First-principles data

- Ba2ZrO4 (Pnma): r2SCAN+rVV10 total magnetic moment 0.00 μB per formula unit